First-principles data

With r2SCAN, we obtain for SrTiSi<sub>2</sub>O<sub>7</sub> (space group C2) an average volume per atom of 11.9 Å3/atom.
With r2SCAN shifted to the HSE06 gap, we obtain for magnesium metastannate (MgSnO<sub>3</sub>) (space group I4/mcm) a static refractive index n(0) of 1.88, an ion-clamped dielectric constant of 3.54, an index of refraction at 589 nm of 1.92, a long-wavelength birefringence of 0.005, a 589 nm birefringence of 0.016 and an Abbe number of 29.
With r2SCAN+rVV10, we obtain for ZrTiTe<sub>4</sub> (space group C2/m) an elastic tensor component C<sub>11</sub> of 40.5 GPa, an elastic tensor component C<sub>12</sub> of 10.3 GPa, an elastic tensor component C<sub>13</sub> of 20.0 GPa, an elastic tensor component C<sub>22</sub> of 78.7 GPa, an elastic tensor component C<sub>23</sub> of 21.2 GPa and an elastic tensor component C<sub>33</sub> of 58.1 GPa.
Calculations on In<sub>4</sub>AlAs<sub>4</sub>Sb (space group R3m) with PET-OMat-S (machine-learned potential) yield a lowest ω<sub>opt</sub>(Γ) (< 0 if imaginary) of 30.94 1/cm.
Calculations on SrIr3Cu2 (space group P6/mmm) with r2SCAN yield a critical temperature for antiferromagnetic order of 250 K, a mean-field transition temperature T<sub>MF</sub> of 329 K, a Θ<sub>CW</sub> of 235 K, a bandwidth of spin-wave excitations of 561 meV and a maximum spin wave speed c<sub>max</sub> of 61 km/s.
With r2SCAN with hybrid band edges, we obtain for amorphous Ti0.7Ca0.3O1.7 on 4H-SiC (remark: a learned potential made the glass) a valence-edge offset (barrier for holes from the semiconductor into the insulator) of 2.269 eV.
Calculations on Mg<sub>3</sub>Zn<sub>2</sub>Se<sub>2</sub>Te<sub>3</sub> (space group R3m) ((10-10) biaxial strain, ε = +2%) with PBEsol yield a calculated band gap of 0.71 eV.
Calculations on a Li dopant on a Ga site complexed with a Cd dopant on a Ga site in alpha-gallium nitride with HSE06 (remark: the host may rearrange around Cd_Ga–Li_Ga(+1); the host may rearrange around Cd_Ga–Li_Ga(0)) yield a transition level ε(+/0) measured from the VBM of 0.12 eV and a transition level ε(+/0) measured down from the CBM of 3.08 eV.
Calculations on TaAuZn<sub>2</sub> (space group P4/mmm) with r2SCAN yield a magnitude of the Zn quadrupole coupling constant of 5.64 MHz and a highest ν<sub>NQR</sub>(Zn) of 1.69 MHz.
With r2SCAN, we obtain for Li<sub>4</sub>RhSbO<sub>6</sub> (space group C2) (T = 300 K) a phonon frequency at 50% of cumulative κ<sub>lat</sub> (grain size 100 nm) of 83 1/cm and a phonon frequency at 90% of cumulative κ<sub>lat</sub> (grain size 100 nm) of 259 1/cm.
Calculations on GaAs0.6875Sb0.3125/Al0.6875Ga0.3125As0.625Sb0.375 on InP(001) with HSE06 + spin-orbit coupling yield a conduction band offset of the second layer with respect to the first layer of 0.591 eV, a valence band offset of the first layer with respect to the second layer of 0.304 eV, a calculated bandgap of the first layer of 0.628 eV and a calculated bandgap of the second layer of 1.522 eV.
Calculations on the (10-10) surface of Ni6Zn2Ge (space group P-62m) (11.7 Å film) with PBEsol yield a workfunction of 4.92 eV.
With r2SCAN+U, we obtain for the (0 1 0) surface of chromium(II) orthosilicate (Cr<sub>2</sub>SiO<sub>4</sub>) (space group Fddd) (CrO<sub>2</sub>-terminated, with Si beneath, from the bulk band edges) a valence band maximum below the vacuum level of 6.03 eV.
With r2SCAN, we obtain for a (1 1 2)-oriented Si<sub>2</sub>BP surface (space group I-42d) (BP-terminated, with Si beneath, from the bulk band edges) a valence band maximum below the vacuum level of 5.32 eV.
With HSE06, we obtain for NaCaBi (space group P4/nmm) a calculated band gap of 0.65 eV.
With r2SCAN+rVV10, we obtain for a (0001)-oriented BiInTe<sub>2</sub> surface (space group R-3m) a surface energy γ of 0.35 J/m².
With r2SCAN, we obtain for YTiN (space group P-3) an average volume per atom of 16.7 Å3/atom.
Calculations on Lu<sub>3</sub>SeS<sub>2</sub> (space group P-3m1) with isotropic Eliashberg theory in PBEsol yield an isotropic Eliashberg T<sub>c</sub> of 3.4 K.
Calculations on Sr<sub>2</sub>NiPtO<sub>6</sub> (space group C2/m) with r2SCAN+U yield a nickel site moment of 1.72 μ_B and a platinum site moment of 0.64 μ_B.
With r2SCAN + spin-orbit coupling, we obtain for KInO (space group C2/m) a spin splitting ΔE<sub>VB</sub> of 0.00 meV, a linear spin-splitting coefficient for holes of 0.00 eV Å, a spin splitting Δ<sub>CB</sub> of 0.00 meV and a spin-splitting coefficient α for conduction electrons of 0.00 eV Å.
With PBE, we obtain for paratellurite (tellurium dioxide) a unit-cell parameter a of 4.988 Å and a lattice parameter c of 7.646 Å. Experiment gives it a = 4.79 Å (α (paratellurite), single crystal).
Calculations on YMg<sub>4</sub>Au<sub>5</sub> (space group P4/mmm) with r2SCAN yield a Bader partial charge averaged over Y sites of 1.72 e, a Bader partial charge averaged over Mg sites of 1.61 e and a Bader partial charge averaged over Au sites of -1.63 e.
With r2SCAN, we obtain for Sr<sub>3</sub>MgCu<sub>3</sub> (space group Cmcm) a volume-specific absorption cross-section σ<sub>abs</sub>/V of a small sphere in H₂O (400–700 nm) of 40 μm²/μm³ and a volume-specific absorption cross-section σ<sub>abs</sub>/V of a small sphere in H₂O (700–1350 nm) of 4.8 μm²/μm³.
Calculations on RbCrMo<sub>2</sub>O<sub>8</sub> (space group P-3) with r2SCAN+U shifted to the HSE06 gap yield a static refractive index n(0) of 1.90, an ion-clamped dielectric constant of 3.61, an index of refraction at 589 nm of 1.95, a long-wavelength birefringence of 0.002, a 589 nm birefringence of 0.004 and an Abbe number of 27.
Calculations on a Ca interstitial defect in amorphous La<sub>2</sub>O<sub>3</sub> (mean of the individual site values) with r2SCAN (remark: the same calculation in HSE06 failed its lab check; a learned potential made the glass) yield a transition level ε(2+/+) measured from the VBM of 3.23 eV, a transition level ε(+/0) measured from the VBM of 3.51 eV and a transition level ε(2+/0) measured from the VBM of 3.37 eV.
Calculations on amorphous Ga-doped SiO<sub>2</sub> (24 cation % Ga) with r2SCAN+rVV10 (remark: a learned potential made the glass) yield a harmonic heat capacity at 100 K of 0.251 J g⁻¹ K⁻¹, a harmonic heat capacity at 150 K of 0.382 J g⁻¹ K⁻¹, a harmonic heat capacity at 200 K of 0.490 J g⁻¹ K⁻¹, a harmonic heat capacity at 250 K of 0.580 J g⁻¹ K⁻¹, a harmonic heat capacity at 300 K of 0.656 J g⁻¹ K⁻¹ and a harmonic heat capacity at 400 K of 0.769 J g⁻¹ K⁻¹.
Calculations on HfRhPdAl (space group F-43m) with r2SCAN (remark: metallic, and in good metals electrons carry most of the heat) yield a K/μ of 4.96, a longitudinal acoustic velocity of 4.66 km/s, a transverse speed of sound of 1.86 km/s, a mean acoustic wave velocity of 2.10 km/s, a Debye temp. of 249 K and a minimum lattice thermal conductivity κ<sub>min</sub> of 0.74 W/m-K.
With r2SCAN+rVV10, we obtain for InAsSe<sub>3</sub> (space group C2/m) an electron effective mass m<sub>n</sub>* (density of states) of 0.64 m0, an effective conduction band density of states (300 K) of 1.3e+19 per cm³, an energy of the next conduction band above the lowest one of 0.46 eV, a hole effective mass of 0.68 m0, a hole DOS mass m<sub>dh</sub> of 3.6 m0 and an effective density of states for holes at T = 300 K of 1.7e+20 per cm³.
Calculations on Mg2Ag8Sn (space group C2/m) with r2SCAN yield a CIE 1976 lightness of 88, an a* coordinate in CIELAB color space of 3, a CIELAB b* (+ yellow, − blue) of 2 and a C* (CIELAB color) of 4.
With HSE06, we obtain for the (001) surface of CuNiSbS3 (space group P212121) (12.1 Å film) a mean distance to the closest neighbouring atom of 2.275 Å, a vertical distance between the film's topmost and bottommost nuclei of 10.45 Å and a shortest interatomic distance of 2.228 Å.
Calculations on BaAuZnIn (space group R3m) with HSE12s yield a mean density of states in a window of roughly ±0.2 eV centred on E<sub>F</sub> of 0.693 states/eV per atom and an average v<sub>F</sub> of 4.197 10⁵ m/s.
With PBEsol, we obtain for aluminum niobate (AlNbO<sub>4</sub>) (space group Cmmm) a m<sub>e</sub>* of 0.84 m0.